Task: estimate the r2SCAN+rVV10 result for PbTcO₄Br (C2/m, No. 12).
Answer: distance to the next valence band 0.26 eV

Task: estimate the r2SCAN+rVV10 result for Ba₃La₂UP₆ (C2/m, No. 12).
Answer: distance to the next valence band 0.08 eV

Task: estimate the r2SCAN+rVV10 result for Sr₁₇Ta₁₀S₄₂ (P1, No. 1).
Answer: distance to the next valence band 0.06 eV

Q: What does r2SCAN+rVV10 give for Cs₂SiTe₄ (C2/m, No. 12)?
A: The distance to the next valence band is 0.09 eV.

Q: What does r²SCAN give for Ba₅NbN₅ (Pbcm, No. 57)?
A: The distance to the next valence band is 0.00 eV.

Q: What does r2SCAN+rVV10 give for Na₃LaY₂Se₆ (C2/m, No. 12)?
A: The distance to the next valence band is 0.00 eV.

Task: estimate the r²SCAN result for cryolite-type Na₃ScCl₆.
Answer: distance to the next valence band 0.00 eV

Task: estimate the r²SCAN result for KNaPbF6 (P-31c).
Answer: distance to the next valence band 0.00 eV

Q: What does r2SCAN+rVV10 give for C14H15NO2S (P-1)?
A: The distance to the next valence band is 0.00 eV.

Task: estimate the r2SCAN+rVV10 result for gamma-glycine (C₂H₅O₂N) (P3₁, No. 144).
Answer: distance to the next valence band 0.00 eV

Task: estimate the r2SCAN+rVV10 result for CsRbIn₂Cl₄ (P2/m, No. 10).
Answer: distance to the next valence band 0.43 eV

Q: What does r²SCAN give for Ag₂HgGeSeS₃ (Cm, No. 8)?
A: The distance to the next valence band is 0.01 eV.

Q: What does r2SCAN+rVV10 give for C8H14N4O4 (P-1)?
A: The distance to the next valence band is 0.26 eV.

Task: estimate the r2SCAN+rVV10 result for Na₃DyTm₂Te₆ (C2/m, No. 12).
Answer: distance to the next valence band 0.00 eV

Q: What does r2SCAN+rVV10 give for C₉H₁₄O₆ (P2₁, No. 4)?
A: The distance to the next valence band is 0.08 eV.

Task: estimate the r²SCAN result for RaAc₂PtO₅ (P4/mbm, No. 127).
Answer: distance to the next valence band 0.00 eV

Task: estimate the r²SCAN result for KErP₄O₁₂ (P2₁, No. 4).
Answer: distance to the next valence band 0.01 eV

Task: estimate the r²SCAN result for Li₇AsN₄ (P4₂/nmc, No. 137).
Answer: distance to the next valence band 0.30 eV

Q: What does r2SCAN+rVV10 give for RaCl₂ (Fm3̄m, No. 225)?
A: The distance to the next valence band is 0.00 eV.

Q: What does r²SCAN give for TlNdAg₂S₃ (Pnma, No. 62)?
A: The distance to the next valence band is 0.00 eV.

Task: estimate the r2SCAN+rVV10 result for CsNa₂SbCl₆ (R3, No. 146).
Answer: distance to the next valence band 0.89 eV

Task: estimate the r2SCAN+rVV10 result for Cs₂Ag₂SrBr₆ (C2/m, No. 12).
Answer: distance to the next valence band 0.09 eV

Task: estimate the r2SCAN+rVV10 result for CsAgAl₂Cl₈ (P3̄, No. 147).
Answer: distance to the next valence band 0.00 eV

Q: What does r²SCAN give for half-Heusler ScPdSb?
A: The distance to the next valence band is 0.00 eV.

Q: What does r2SCAN+rVV10 give for BaSeS (Cccm, No. 66)?
A: The distance to the next valence band is 0.15 eV.

Q: What does r²SCAN give for YAgSnS₄ (Imma, No. 74)?
A: The distance to the next valence band is 0.15 eV.

Task: estimate the r²SCAN result for CsNdO₂ (P6₃/mmc, No. 194).
Answer: distance to the next valence band 0.00 eV

Q: What does r²SCAN give for HgAu₂F₈ (P4/mcc, No. 124)?
A: The distance to the next valence band is 0.00 eV.

Q: What does r²SCAN give for Pb₃Si₂O₇ (R3̄c, No. 167)?
A: The distance to the next valence band is 0.00 eV.

Q: What does r2SCAN+rVV10 give for C₁₄H₁₈Cl₂N₂O₂Pd (P2₁/c, No. 14)?
A: The distance to the next valence band is 0.00 eV.

Q: What does r2SCAN+rVV10 give for K₆NbTlAs₄ (Pnma, No. 62)?
A: The distance to the next valence band is 0.00 eV.

Task: estimate the r²SCAN result for cubic K₂SiF₆ (Fm3̄m, No. 225).
Answer: distance to the next valence band 0.00 eV